Calculated properties

compound & space group & case & functional & median phonon mean free path for heat conduction [nm] & median group velocity of heat-carrying phonons [km s⁻¹] & median relaxation time τ of the heat carriers [ps] \\
\hline
BaAs$_2$O$_6$ & C2/c & T = 600 K & DFT (r2SCAN) & 8.1 & 2.2 & 4.2 \\